- In0.375Al0.4375Ga0.1875P/GaAs interface, coherently strained to (001)-oriented GaAs: HSE06 with spin–orbit coupling valence band lineup (In0.375Al0.4375Ga0.1875P measured from GaAs) -0.686 eV, computed Eg(In0.375Al0.4375Ga0.1875P) 2.107 eV, computed Eg(GaAs) 1.304 eV
- In0.8125Ga0.1875As0.0625P0.9375/In0.4375Al0.5625As0.5P0.5 interface, coherently strained to (001)-oriented InP: HSE06 with spin–orbit coupling valence band lineup (In0.8125Ga0.1875As0.0625P0.9375 measured from In0.4375Al0.5625As0.5P0.5) 0.043 eV, computed Eg(In0.8125Ga0.1875As0.0625P0.9375) 1.317 eV, computed Eg(In0.4375Al0.5625As0.5P0.5) 1.751 eV
- InAs0.875Sb0.125/In0.1875Al0.8125As0.4375Sb0.5625 on GaSb(001): HSE06 with spin–orbit coupling valence band lineup (InAs0.875Sb0.125 measured from In0.1875Al0.8125As0.4375Sb0.5625) 0.0642 eV, computed Eg(InAs0.875Sb0.125) 0.135 eV
- Sr0.5Pb0.5SnO3/Ba0.5Pb0.5SnO3 interface, coherently strained to (001)-oriented KTaO3: a dielectric-dependent hybrid with spin–orbit coupling valence band lineup (Sr0.5Pb0.5SnO3 measured from Ba0.5Pb0.5SnO3) 0.371 eV, computed Eg(Sr0.5Pb0.5SnO3) 3.373 eV, computed Eg(Ba0.5Pb0.5SnO3) 3.159 eV
- In0.625Al0.375P/ZnSe0.25Te0.75 interface, coherently strained to (110)-oriented In0.4375Ga0.5625As: HSE06 with spin–orbit coupling valence band lineup (In0.625Al0.375P measured from ZnSe0.25Te0.75) -0.468 eV, computed Eg(In0.625Al0.375P) 1.92 eV, computed Eg(ZnSe0.25Te0.75) 1.89 eV
- PbZr0.5Ge0.5O3/NaSbO3 interface, coherently strained to (001)-oriented SrTiO3: a dielectric-dependent hybrid with spin–orbit coupling valence band lineup (PbZr0.5Ge0.5O3 measured from NaSbO3) 1.64 eV, computed Eg(PbZr0.5Ge0.5O3) 3.17 eV, computed Eg(NaSbO3) 3.31 eV
- PbTi0.75Ge0.25O3/BiAl0.25Sc0.75O3 interface, coherently strained to (001)-oriented SrTiO3: a dielectric-dependent hybrid with spin–orbit coupling valence band lineup (PbTi0.75Ge0.25O3 measured from BiAl0.25Sc0.75O3) -0.035 eV, computed Eg(PbTi0.75Ge0.25O3) 2.540 eV, computed Eg(BiAl0.25Sc0.75O3) 3.411 eV
- In0.0625Al0.4375Ga0.5N/Al0.5625Ga0.4375N interface, coherently strained to (0001)-oriented GaN: HSE06 with spin–orbit coupling (remark: this method failed a lab check: barrier for holes) valence band lineup (In0.0625Al0.4375Ga0.5N measured from Al0.5625Ga0.4375N) 0.036 eV
- β-In0.25Ga1.75O3/β-Al1.25In0.25Ga0.5O3 interface, coherently strained to (−201)-oriented β-Ga2O3: a dielectric-dependent hybrid with spin–orbit coupling (remark: this method failed a lab check: barrier for holes) valence band lineup (β-In0.25Ga1.75O3 measured from β-Al1.25In0.25Ga0.5O3) 0.293 eV
- AlAs/Ge interface, coherently strained to (110)-oriented Ge: HSE06 with spin–orbit coupling valence band lineup (AlAs measured from Ge) -1.257 eV, computed Eg(AlAs) 1.967 eV, computed Eg(Ge) 0.716 eV; vs observed: the interface of Ge with AlAs: valence band offset 0.95 eV (Ge's edge is the higher)
- KNbO3/Ba0.5Pb0.5Sn0.25Ti0.75O3 interface, coherently strained to (001)-oriented La0.5Y0.5ScO3: a dielectric-dependent hybrid with spin–orbit coupling valence band lineup (KNbO3 measured from Ba0.5Pb0.5Sn0.25Ti0.75O3) -0.391 eV, computed Eg(KNbO3) 2.888 eV, computed Eg(Ba0.5Pb0.5Sn0.25Ti0.75O3) 2.884 eV
- K0.5Ag0.5TaO3/Ca0.5Pb0.5Sn0.25Ti0.75O3 on KTaO3(001): a dielectric-dependent hybrid with spin–orbit coupling valence band lineup (K0.5Ag0.5TaO3 measured from Ca0.5Pb0.5Sn0.25Ti0.75O3) -0.960 eV, computed Eg(K0.5Ag0.5TaO3) 3.576 eV, computed Eg(Ca0.5Pb0.5Sn0.25Ti0.75O3) 2.492 eV
- Mg0.0625Zn0.9375O/Mg0.1875Zn0.8125O on ZnO(0001): HSE06 with spin–orbit coupling (remark: this method failed a lab check: barrier for holes) valence band lineup (Mg0.0625Zn0.9375O measured from Mg0.1875Zn0.8125O) 0.091 eV
- LaAl0.5Sc0.5O3/PbTiO3 on SrTiO3(001): a dielectric-dependent hybrid with spin–orbit coupling valence band lineup (LaAl0.5Sc0.5O3 measured from PbTiO3) -1.267 eV, computed Eg(LaAl0.5Sc0.5O3) 6.456 eV, computed Eg(PbTiO3) 2.410 eV
- β-Al0.25Ga1.75O3/β-AlIn0.5Ga0.5O3 interface, coherently strained to (001)-oriented β-Ga2O3: a dielectric-dependent hybrid with spin–orbit coupling (remark: this method failed a lab check: barrier for holes) valence band lineup (β-Al0.25Ga1.75O3 measured from β-AlIn0.5Ga0.5O3) -0.0639 eV
- β-Al1.25In0.25Ga0.5O3/β-Al0.25Ga1.75O3 on β-Al1.25In0.25Ga0.5O3(010): a dielectric-dependent hybrid with spin–orbit coupling (remark: this method failed a lab check: barrier for holes) valence band lineup (β-Al1.25In0.25Ga0.5O3 measured from β-Al0.25Ga1.75O3) -0.168 eV
- BiAlO3/YAlO3 interface, coherently strained to (001)-oriented BiAlO3: a dielectric-dependent hybrid with spin–orbit coupling valence band lineup (BiAlO3 measured from YAlO3) 1.465 eV, computed Eg(BiAlO3) 2.973 eV, computed Eg(YAlO3) 7.903 eV
- ZnS0.1875Se0.8125/Ge interface, coherently strained to (110)-oriented GaAs: HSE06 with spin–orbit coupling valence band lineup (ZnS0.1875Se0.8125 measured from Ge) -1.621 eV, computed Eg(ZnS0.1875Se0.8125) 2.358 eV, computed Eg(Ge) 0.711 eV
- Al0.875Ga0.125As/Ge interface, coherently strained to (110)-oriented Ge: HSE06 with spin–orbit coupling valence band lineup (Al0.875Ga0.125As measured from Ge) -1.17 eV, computed Eg(Al0.875Ga0.125As) 1.96 eV, computed Eg(Ge) 0.716 eV
- BaHf0.25Sn0.75O3/BaZrO3 interface, coherently strained to (001)-oriented BaSnO3: a dielectric-dependent hybrid with spin–orbit coupling valence band lineup (BaHf0.25Sn0.75O3 measured from BaZrO3) -0.129 eV, computed Eg(BaHf0.25Sn0.75O3) 4.58 eV, computed Eg(BaZrO3) 5.26 eV